Simulation summary

Formula  Symmetry  Functional  Result
TiTaSi  I4/mmm  DFT-r2SCAN  unit-cell volume 198.4 Å³; number of formula units Z 4
Cs$_2$TlSb  Imm2  r2SCAN+rVV10  volume of the unit cell (8 atoms) 350.7 Å³
Fe$_5$Ni  Cmmm  DFT-PBE  volume of the unit cell (Z = 2) 139.5 Å³
YScRh$_2$Te$_2$  P-4m2  AM05  cell volume V (6 atoms) 127.1 Å³
V3Mn3Si2  Pm  MACE-MPA-0 (machine-learned potential)  conventional cell volume (8 atoms) 95.16 Å³
LaNi$_3$In$_2$  P6/mmm  DFT-r2SCAN  cell volume V (18 atoms) 324.2 Å³; volume per atom 18.01 Å³
Ba$_8$CdSnSb$_6$O$_{24}$  I-4m2  r2SCAN+rVV10  volume of the unit cell (Z = 2) 1176 Å³
TaPt$_9$Ga$_2$  P4/mmm  DFT-r2SCAN  unit-cell volume (Z = 1) 182.4 Å³
L10 titanium aluminide  -  DFT (LDA)  volume of the conventional unit cell (Z = 1) 30.71 Å³; volume per atom 15.35 Å³
germanium monotelluride (GeTe)  Pnma  r2SCAN+rVV10  cell volume V 226.7 Å³; number of formula units Z 4
germanium(IV) sulfide (GeS$_2$)  P3$_1$21  optB88-vdW  conventional cell volume (Z = 3) 210.3 Å³
La$_{23}$PtAl$_{72}$  P-6m2  DFT-PBEsol  conventional cell volume (96 atoms) 2051 Å³; volume per atom 21.36 Å³